AgIn5S8 [F-43m] was studied in HSE, where its computed lowest direct bandgap equals 1.01 eV.

RbTiI3 [Pnma] was studied in r2SCAN+rVV10, where its computed lowest direct bandgap equals 0.83 eV.

Within r2SCAN+rVV10, USi3O9 [P-6c2] is found to have a computed lowest direct bandgap of 2.10 eV.

InSnSeBr [Pmn2_1] was studied in vdW-DF3-opt2, where its computed lowest direct bandgap equals 0.89 eV.